[r²SCAN+rVV10 with HSE06 band edges] GaAlTe3 in Cc, Fe_Ga center: FWHM at room temperature of the luminescence from electron capture by a centre of charge 0 = 0.21 eV
[r²SCAN+rVV10] (10-14) PbCdTe2 surface in R-3m: surface energy σ = 0.35 J/m2
[r²SCAN+rVV10] C14H12ClIN2O4 in P-1: electric field gradient V_zz at I = 125 ×10²¹ V/m², I-site field-gradient asymmetry parameter = 0.09, magnitude of e²qQ/h at the I site = 2072 MHz, highest I NQR frequency = 621 MHz, electric field gradient V_zz at Cl = 35.1 ×10²¹ V/m², Cl-site field-gradient asymmetry parameter = 0.18
[r²SCAN] Bi2(SO4)3 in C2/c: density-of-states mass of conduction electrons = 2.3 m_e, electron effective density of states (Nc) at room temperature = 8.7e+19 cm^-3, ΔE to next CB = 0.16 eV, effective mass of a hole (m*_h) = 2.2 m_e, valence band DOS mass = 2.2 m_e, 300 K effective density of valence-band states N_V = 8.2e+19 cm^-3